[r2SCAN] Ra5Nb2O10 (space group C2), interstitial O: V(host + one O atom) − V(host) = 0.9 Å^3, change in total magnetization of the cell upon insertion of one O atom = 2 μ_B